Sc3NiC4 [Immm] by r2SCAN meta-GGA -> unit cell volume (Z = 2) 177.6 Å³, volume per atom 11.10 Å³
rhombohedral NaBe4As3 [R-3m] by rVV10 -> unit cell volume (hexagonal axes, 24 atoms) 393.2 Å³, volume per atom 16.38 Å³
monoclinic CuFe7Si4O16 [Pc] by r²SCAN+U -> unit cell volume 612.6 Å³, number of atoms in the cell 56, volume per atom 10.94 Å³
AlPTeSe3 [P1] by PBEsol+D3 -> unit cell volume 157.2 Å³, number of formula units Z 1
orthorhombic SrIrO3 [Imma] by r2SCAN meta-GGA -> unit cell volume (20 atoms) 248.4 Å³, volume per atom 12.42 Å³
cubic PdSnS [P213] by r²SCAN+rVV10 -> unit cell volume 232.1 Å³, number of formula units Z 4
tetragonal NbAuIn2 [P4/mmm] by r2SCAN meta-GGA -> unit cell volume 77.16 Å³, number of formula units Z 1
Li2WO4 [Fd-3m] by SevenNet-l3i5 (machine-learned potential) -> unit cell volume (56 atoms) 635.8 Å³